Simulation summary

Crystal & Space group & Case & measured & Theory & Result \\
\hline
LiFe$_4$Ni$_{15}$ & P4/mmm, #123 & - & - & r²SCAN & density 8.56 g/cm³; energy above competing phases 9 meV/atom; cohesive energy 4.60 eV/atom; states at Fermi level 0.53 per eV per atom \\
InGaP2 & R3m & - & Ga0.5In0.5P (alloy, F-43m): band gap = 1.9 eV (298 K, direct, random alloy (disordered Ga/In)) & LDA & calculated band gap 0.5 eV \\
Zr$_4$NbAl$_3$ & P4/mmm, #123 & - & - & r²SCAN & volume 20 Å³ per atom \\
Nb10CoRh & C2/m & +3% biaxial strain in the (100) plane & - & r²SCAN & lowest optical phonon at the zone centre (negative if imaginary) -78.12 cm⁻¹ \\
BaMg$_2$O$_3$ & Immm, #71 & electrons as charge carriers & - & HSE06 + SOC & Seebeck coefficient at 600 K (doping 1e+18 per cm³) -522 μV/K; Seebeck coefficient at 600 K (doping 1e+19 per cm³) -326 μV/K; Seebeck coefficient at 600 K (doping 1e+20 per cm³) -153 μV/K; Seebeck coefficient at 600 K (doping 1e+21 per cm³) -52 μV/K \\
Ba2NiTe4O10Cl2 & P-1 & - & - & r²SCAN+U & electron mass (at 9° from [11−1]) 1.9 m_e; electron mass (at 8° from [111]) 3.1 m_e; electron mass (at 25° from [1−10]) 7.2 m_e \\
NbNiRhZn & I-4m2, #119 & - & - & r²SCAN & states at the Fermi level per eV per atom of its element (Nb 4d) 0.72; states at the Fermi level per eV per atom of its element (Ni 3d) 0.29; states at the Fermi level per eV per atom of its element (Rh 4d) 0.20; states at the Fermi level per eV per atom of its element (Zn 3d) 0.006 \\
C$_{18}$H$_{32}$N$_8$O$_2$ & P-1, #2 & - & - & r²SCAN+rVV10 & elastic constant (C11) 23.9 GPa; elastic constant (C12) 10.2 GPa; elastic constant (C13) 14.6 GPa; elastic constant (C22) 18.1 GPa; elastic constant (C23) 7.1 GPa; elastic constant (C33) 32.8 GPa \\
AcH(CN$_2$) & Cmcm, #63 & - & - & r²SCAN & energy above hull 10 meV/atom; cohesive energy 5.49 eV/atom; density 6.12 g/cm³; formation energy with spin-orbit coupling -0.877 eV/atom \\
Nb$_2$PdSn & Immm, #71 & - & - & r²SCAN & reflectance (450 nm) 58 %; reflectance (550 nm) 53 %; reflectance (633 nm) 56 %; reflectance (650 nm) 56 % \\
SrNiSiN & P4/nmm, #129 & - & - & r²SCAN & field gradient Vzz (Sr) 4.74 ×10²¹ V/m²; field gradient's asymmetry (Sr) 0.00; quadrupole coupling size (Sr) 35.0 MHz; highest NQR line (Sr) 5.83 MHz; field gradient Vzz (Ni) -3.09 ×10²¹ V/m²; field gradient's asymmetry (Ni) 0.00 \\
Rb2LaBiSe4 & P2/m & - & - & r²SCAN+D3(BJ)-ATM & formation energy -1.5 eV per atom \\